{"compound": "yttrium tungsten oxide Y2W3O12", "space_group": "No. 15", "method": "r²SCAN+rVV10", "conventional cell volume (Z = 4) [Å³]": 900.3}
{"compound": "BiGeScTe4", "space_group": "No. 160", "method": "r²SCAN+rVV10", "conventional cell volume (hexagonal axes, 21 atoms) [Å³]": 643.6}
{"compound": "intermetallic Li3Ag8", "space_group": "No. 12", "method": "GGA-PBEsol", "conventional cell volume [Å³]": 351.4, "number of formula units Z": 2, "volume per atom [Å³]": 15.97}
{"compound": "intermetallic NbW8", "space_group": "No. 139", "method": "r²SCAN", "conventional cell volume (Z = 2) [Å³]": 290.8, "volume per atom [Å³]": 16.15}
{"compound": "C2N4Ti3V3", "space_group": "No. 12", "method": "GFN1-xTB (tight binding)", "conventional cell volume (Z = 2) [Å³]": 206.3}
{"compound": "intermetallic Ir3PtSn8", "space_group": "No. 221", "method": "SevenNet-l3i5 (machine-learned potential)", "conventional cell volume (12 atoms) [Å³]": 269.9}
{"compound": "lead germanide PbGe3", "space_group": "No. 166", "method": "r²SCAN+rVV10", "conventional cell volume (hexagonal axes, 24 atoms) [Å³]": 644.3}
{"compound": "intermetallic CeRu4Sn6", "space_group": "No. 121", "method": "r²SCAN", "conventional cell volume (22 atoms) [Å³]": 465.5}
{"compound": "zinc blende GaP", "method": "PBE+D3(BJ)", "conventional cell volume (8 atoms) [Å³]": 162.9}
{"compound": "intermetallic Sc6IrAg5", "space_group": "No. 65", "method": "PET-OMAD-S (machine-learned potential)", "conventional cell volume [Å³]": 448.9, "number of atoms in the cell": 24, "volume per atom [Å³]": 18.70}
{"compound": "intermetallic Rb3Ag3Bi2", "space_group": "No. 187", "method": "PET-OMAD-S (machine-learned potential)", "conventional cell volume [Å³]": 272.0, "number of atoms in the cell": 8}
{"compound": "titanium chloride TiCl4", "space_group": "No. 13", "method": "LDA", "conventional cell volume (Z = 2) [Å³]": 225.8}
{"compound": "BeHN", "space_group": "No. 129", "method": "r²SCAN", "conventional cell volume (6 atoms) [Å³]": 44.04}
{"compound": "C22F14", "space_group": "No. 12", "method": "HSE06+D3", "conventional cell volume [Å³]": 925.9, "number of formula units Z": 2}
{"compound": "manganese gallium nitride Mn3GaN", "space_group": "No. 221", "method": "SevenNet-0 (machine-learned potential)", "conventional cell volume [Å³]": 53.98, "number of formula units Z": 1}
{"compound": "gold bismuth sulfide Au3BiS4", "space_group": "No. 121", "method": "HISS", "conventional cell volume (16 atoms) [Å³]": 383.6}
{"compound": "intermetallic CaMg2Bi2", "space_group": "No. 164", "method": "MACE-MPA-0 (machine-learned potential)", "conventional cell volume (5 atoms) [Å³]": 153.6}
{"compound": "GeO4Ti", "space_group": "No. 65", "method": "r²SCAN+rVV10", "conventional cell volume [Å³]": 118.1, "number of formula units Z": 2, "volume per atom [Å³]": 9.840}
{"compound": "Hg2SeTe", "space_group": "No. 59", "method": "LDA", "conventional cell volume [Å³]": 196.3, "number of formula units Z": 2}
{"compound": "AgAu4In", "space_group": "P-6m2", "method": "BLYP", "conventional cell volume (6 atoms) [Å³]": 122.5}
{"compound": "TiNbGe4", "space_group": "F222", "method": "GGA-PBE", "conventional cell volume [Å³]": 390.7, "number of atoms in the cell": 24}
{"compound": "TlY3Se5", "space_group": "P21/m", "method": "r²SCAN+rVV10", "conventional cell volume (Z = 2) [Å³]": 548.3, "volume per atom [Å³]": 30.46}
{"compound": "NbSSi", "space_group": "No. 129", "method": "r²SCAN+rVV10", "conventional cell volume [Å³]": 100.6, "number of formula units Z": 2, "volume per atom [Å³]": 16.76}
{"compound": "intermetallic Mg2NiCu", "space_group": "No. 225", "method": "GGA-PBEsol", "conventional cell volume (16 atoms) [Å³]": 229.5}